With r2SCAN + spin-orbit coupling, we obtain for conduction electrons in AgCNH2S2 (space group I-42d, No. 122) a Seebeck coefficient at 600 K and a carrier concentration of 1e+18 cm⁻³ of -606 μV K⁻¹, a Seebeck coefficient at 600 K and a carrier concentration of 1e+19 cm⁻³ of -409 μV K⁻¹, a Seebeck coefficient at 600 K and a carrier concentration of 1e+20 cm⁻³ of -218 μV K⁻¹ and a Seebeck coefficient at 600 K and a carrier concentration of 1e+21 cm⁻³ of -60 μV K⁻¹.

With r2SCAN + spin-orbit coupling, we obtain for conduction electrons in Ba2SrUO6 (space group P2_1/c, No. 14) (remark: The electrons are so heavy that they may hop rather than move in bands, which the calculation assumes) a Seebeck coefficient at 600 K and a carrier concentration of 1e+18 cm⁻³ of -805 μV K⁻¹, a Seebeck coefficient at 600 K and a carrier concentration of 1e+19 cm⁻³ of -606 μV K⁻¹, a Seebeck coefficient at 600 K and a carrier concentration of 1e+20 cm⁻³ of -407 μV K⁻¹ and a Seebeck coefficient at 600 K and a carrier concentration of 1e+21 cm⁻³ of -202 μV K⁻¹.

With r2SCAN + spin-orbit coupling, we obtain for hole carriers in barium pyroselenite (BaSe2O5) (space group P2_1/c, No. 14) (remark: The holes are so heavy that they may hop rather than move in bands, which the calculation assumes) a Seebeck coefficient at 600 K and a carrier concentration of 1e+18 cm⁻³ of 789 μV K⁻¹, a Seebeck coefficient at 600 K and a carrier concentration of 1e+19 cm⁻³ of 591 μV K⁻¹, a Seebeck coefficient at 600 K and a carrier concentration of 1e+20 cm⁻³ of 392 μV K⁻¹ and a Seebeck coefficient at 600 K and a carrier concentration of 1e+21 cm⁻³ of 195 μV K⁻¹.

Calculations on conduction electrons in C12H12CdN12 (space group P-1, No. 2) with HSE06 + spin-orbit coupling yield a Seebeck coefficient at 600 K and a carrier concentration of 1e+18 cm⁻³ of -720 μV K⁻¹, a Seebeck coefficient at 600 K and a carrier concentration of 1e+19 cm⁻³ of -522 μV K⁻¹, a Seebeck coefficient at 600 K and a carrier concentration of 1e+20 cm⁻³ of -324 μV K⁻¹ and a Seebeck coefficient at 600 K and a carrier concentration of 1e+21 cm⁻³ of -132 μV K⁻¹.

Calculations on holes in Ca5Te4Se (space group Immm) with r2SCAN + spin-orbit coupling yield a Seebeck coefficient at 600 K and a carrier concentration of 1e+18 cm⁻³ of 525 μV K⁻¹, a Seebeck coefficient at 600 K and a carrier concentration of 1e+19 cm⁻³ of 331 μV K⁻¹, a Seebeck coefficient at 600 K and a carrier concentration of 1e+20 cm⁻³ of 162 μV K⁻¹ and a Seebeck coefficient at 600 K and a carrier concentration of 1e+21 cm⁻³ of 45 μV K⁻¹.

Calculations on hole carriers in AuGe2S2 (space group C2/m, No. 12) with r2SCAN + spin-orbit coupling (remark: The undoped crystal's own electrons and holes change the coefficient by 10 μV/K or more up to 10²¹ per cm³ at 300 K, up to 10²¹ at 600 K and up to 10²¹ at 900 K, and the second set's often at heavier doping and lower temperature too. Those values hang on the overlap, and on giving electrons and holes the same relaxation time. r2SCAN can close a real gap. HSE06 gives these bands no gap) yield a Seebeck coefficient at 600 K and a carrier concentration of 1e+18 cm⁻³ of 26 μV K⁻¹, a Seebeck coefficient at 600 K and a carrier concentration of 1e+19 cm⁻³ of 26 μV K⁻¹, a Seebeck coefficient at 600 K and a carrier concentration of 1e+20 cm⁻³ of 26 μV K⁻¹ and a Seebeck coefficient at 600 K and a carrier concentration of 1e+21 cm⁻³ of 20 μV K⁻¹.

With HSE06 + spin-orbit coupling, we obtain for conduction electrons in BaSn2O3 (space group C2/c, No. 15) a Seebeck coefficient at 600 K and a carrier concentration of 1e+18 cm⁻³ of -639 μV K⁻¹, a Seebeck coefficient at 600 K and a carrier concentration of 1e+19 cm⁻³ of -441 μV K⁻¹, a Seebeck coefficient at 600 K and a carrier concentration of 1e+20 cm⁻³ of -243 μV K⁻¹ and a Seebeck coefficient at 600 K and a carrier concentration of 1e+21 cm⁻³ of -61 μV K⁻¹.

With HSE06 + spin-orbit coupling, we obtain for hole carriers in silver gallium ditelluride (AgGaTe2) (space group P-4m2, No. 115) a Seebeck coefficient at 600 K and a carrier concentration of 1e+18 cm⁻³ of 285 μV K⁻¹, a Seebeck coefficient at 600 K and a carrier concentration of 1e+19 cm⁻³ of 298 μV K⁻¹, a Seebeck coefficient at 600 K and a carrier concentration of 1e+20 cm⁻³ of 164 μV K⁻¹ and a Seebeck coefficient at 600 K and a carrier concentration of 1e+21 cm⁻³ of 70 μV K⁻¹.

With r2SCAN + spin-orbit coupling, we obtain for conduction electrons in ordered Ga0.2Al0.8Sb (space group Imm2, No. 44) a Seebeck coefficient at 600 K and a carrier concentration of 1e+18 cm⁻³ of -589 μV K⁻¹, a Seebeck coefficient at 600 K and a carrier concentration of 1e+19 cm⁻³ of -394 μV K⁻¹, a Seebeck coefficient at 600 K and a carrier concentration of 1e+20 cm⁻³ of -215 μV K⁻¹ and a Seebeck coefficient at 600 K and a carrier concentration of 1e+21 cm⁻³ of -88 μV K⁻¹.

With r2SCAN + spin-orbit coupling, we obtain for conduction electrons in rubidium strontium orthophosphate (RbSrPO4) (space group Pnma, No. 62) a Seebeck coefficient at 600 K and a carrier concentration of 1e+18 cm⁻³ of -481 μV K⁻¹, a Seebeck coefficient at 600 K and a carrier concentration of 1e+19 cm⁻³ of -286 μV K⁻¹ and a Seebeck coefficient at 600 K and a carrier concentration of 1e+20 cm⁻³ of -115 μV K⁻¹.

With HSE06 + spin-orbit coupling, we obtain for hole carriers in AuAlTe2 (space group Pccm, No. 49) a Seebeck coefficient at 600 K and a carrier concentration of 1e+18 cm⁻³ of 507 μV K⁻¹, a Seebeck coefficient at 600 K and a carrier concentration of 1e+19 cm⁻³ of 312 μV K⁻¹, a Seebeck coefficient at 600 K and a carrier concentration of 1e+20 cm⁻³ of 143 μV K⁻¹ and a Seebeck coefficient at 600 K and a carrier concentration of 1e+21 cm⁻³ of 68 μV K⁻¹.

With HSE06 + spin-orbit coupling, we obtain for conduction electrons in barium magnesium orthosilicate (BaMgSiO4) (space group P6_3, No. 173) a Seebeck coefficient at 600 K and a carrier concentration of 1e+18 cm⁻³ of -489 μV K⁻¹, a Seebeck coefficient at 600 K and a carrier concentration of 1e+19 cm⁻³ of -295 μV K⁻¹ and a Seebeck coefficient at 600 K and a carrier concentration of 1e+20 cm⁻³ of -125 μV K⁻¹.